{"formula": "ZnNiGe2O6", "sg": "P21/c", "xc": "HSE06 hybrid DFT", "sizes of the largest moments within atomic spheres (Ni) [μB]": 1.73}
{"formula": "RbV5Se8", "sg": "C2/m", "case": "u: 3.9, j: 0.45, double counting: fixed, bands: pbesol, kelvin: 600", "xc": "PBEsol+DMFT at 600 K with U = 3.9 eV, J = 0.45 eV and a fixed double counting", "magnetic ions' share of the states at the poorer edge of the gap by DMFT, taken as 0 if there is no gap or a wide band sets it [%]": 0.00}
{"formula": "Be₂MnNb", "sg": "#166", "xc": "r2SCAN meta-GGA", "bulk modulus [GPa]": 136}
{"formula": "BaMg₂Si₂", "sg": "#139", "case": "mobile electrons", "xc": "r2SCAN with spin–orbit coupling", "remark": "The undoped crystal's own electrons and holes change the coefficient by 10 μV/K or more up to 10²¹ per cm³ at 300 K, up to 10²¹ at 600 K and up to 10²¹ at 900 K, and the second set's often at heavier doping and lower temperature too. Those values, of which some even have their sign reversed, hang on the overlap, and on giving electrons and holes the same relaxation time. r2SCAN can close a real gap. HSE06 gives these bands no gap", "Seebeck coefficient at 900 K (doping 1e+18 per cm³) [μV/K]": -11, "Seebeck coefficient at 900 K (doping 1e+19 per cm³) [μV/K]": -11, "Seebeck coefficient at 900 K (doping 1e+20 per cm³) [μV/K]": -16, "Seebeck coefficient at 900 K (doping 1e+21 per cm³) [μV/K]": -58}
{"formula": "CsKS₂SeTi", "sg": "#12", "xc": "r2SCAN+rVV10 shifted to the HSE06 gap", "theoretical onset above band gap [eV]": 0.20, "onset of direct absorption at 10 per μm [eV]": 3.34, "direct absorption at 589 nm [per μm]": 0.00, "efficiency of an ideal solar cell 0.5 μm thick by direct absorption [%]": 12.1}
{"formula": "N₂SiSr", "sg": "#14", "case": "S_N center, site 4e at 0.29 0.09 0.92", "xc": "r2SCAN with HSE06 band edges", "remark": "further charges may be stable", "transition level above valence band (+1/0) [eV]": 3.12, "transition level below conduction band (+1/0) [eV]": 0.95, "transition level above valence band (0/-3) [eV]": 3.95, "transition level below conduction band (0/-3) [eV]": 0.12}
{"formula": "VSn₂/4H-SiC(0001̄) metal-semiconductor junction", "xc": "r2SCAN with HSE06 band edges", "remark": "this method failed its lab check", "electron barrier [eV]": 1.56, "hole barrier [eV]": 1.58}
{"formula": "ordered Cd₀.₁₂₅Zn₀.₈₇₅S₀.₈₇₅Se₀.₁₂₅", "sg": "#156", "xc": "r2SCAN meta-GGA", "mean electron effective mass [electron masses]": 0.19}